formula & space group & theory & DOS at E$_{F}$ with SOC [per eV per atom] \\
\hline
CaIrIn2 & Pnma & DFT-r2SCAN & 0.30 \\